First-principles data

Q: What does HSEsol give for AlMg6Sn (#123) (on the lattice of Mg6GaAl)?
A: The density of states within about 0.2 eV of the Fermi level is 0.338 states/eV per atom.

Q: What does HSE06 with spin–orbit coupling give for the InGaAs (In content 25%)–AlGaAs (Al content 12.5%) heterointerface, strained to GaAs (001)?
A: The electron barrier from the first layer into the second is 0.309 eV, the hole barrier from the first layer into the second is 0.181 eV, the theoretical first layer's gap is 0.950 eV and the theoretical second layer's gap is 1.44 eV.

Task: estimate the r2SCAN result for Ir2ScY (#65).
Answer: field gradient Vzz (Y) 2.63 ×10²¹ V/m², field gradient's asymmetry (Y) 0.84, field gradient Vzz (Sc) 0.66 ×10²¹ V/m², field gradient's asymmetry (Sc) 0.18, quadrupole coupling size (Sc) 3.51 MHz and highest NQR line (Sc) 0.751 MHz

Q: What does PBEsol give for GeRu4Ta3(321) (#229)?
A: The surface energy is 1.86 J/m2.

Task: estimate the r2SCAN result for Au4Mg (#87).
Answer: field gradient Vzz (Mg) -0.10 ×10²¹ V/m², field gradient's asymmetry (Mg) 0.00, quadrupole coupling size (Mg) 0.467 MHz and highest NQR line (Mg) 0.140 MHz

Task: estimate the r²SCAN+rVV10 result for CuI6ORu2 (#10).
Answer: theoretical band gap 0.00 eV

Task: estimate the rVV10 result for HfS4Sn (#164) (1 + 1 superlattice) (remark: doubtful).
Answer: mean lattice thermal conductivity at 300 K 8.021 W/(m K) and mean lattice thermal conductivity at 300 K with a single isotope of each element 8.131 W/(m K)

Q: What does r2SCAN give for Ni6P4Sc (#187)?
A: The permittivity at 633 nm (ε1) is 0.70 and the permittivity at 633 nm (ε2) is 15.

Task: estimate the r2SCAN result for rock-salt CsF(100) (#225) (CsF-terminated, with CsF beneath, from the bulk band edges).
Answer: surface ionization energy 5.88 eV

Task: estimate the r2SCAN result for the (001) surface of NaCo9Si4 (I4/mcm).
Answer: surface energy 1.96 J/m2

Task: estimate the r2SCAN result for HfWZn4 (#216).
Answer: interband ε2 (0.5 eV) 63, interband ε2 (0.75 eV) 49, interband ε2 (1 eV) 52, interband ε2 (1.25 eV) 27, interband ε2 (1.5 eV) 17 and interband ε2 (2 eV) 18

Task: estimate the AM05 result for AlB4N5 (#160) (at 20 GPa).
Answer: theoretical smallest direct gap 3.811 eV